Computed values

Formula & Symmetry & Method & Average distance between Co and its 12 nearest neighbours [Å] \\
\hline
orthorhombic Ir₃Co₃Nb₂ & Fmmm & DFT-r2SCAN & 2.668 \\